{"compound": "LaAgGa2Al", "space_group": "I-4m2", "method": "r2SCAN meta-GGA", "formation energy [eV/atom]": -0.6}
{"compound": "CsRbZnSiTe4", "space_group": "C2/c", "system": "treated as non-magnetic", "method": "HSE06 hybrid DFT", "formation energy [eV/atom]": -0.7}
{"compound": "ZrMn2Cu3", "space_group": "P4/mmm", "method": "MACE-MPA-0 (machine-learned potential)", "formation energy [eV/atom]": 0.1}
{"compound": "Rb4SrPu3O12", "space_group": "Im-3m", "method": "r2SCAN meta-GGA", "formation energy [eV/atom]": -2.6}
{"compound": "V9S16", "space_group": "Pm", "method": "r2SCAN meta-GGA", "formation energy [eV/atom]": -1.1}
{"compound": "ZnGa4Al5", "space_group": "Pmmm", "method": "r2SCAN meta-GGA", "formation energy [eV/atom]": 0.1}
{"compound": "Ga2AlB2As5", "space_group": "R3m", "method": "PET-OMat-S (machine-learned potential)", "formation energy [eV/atom]": 0.0}
{"compound": "MgHg4Se5", "space_group": "I-4m2", "method": "PET-MAD-S 1.6 (machine-learned potential)", "formation energy [eV/atom]": -0.5}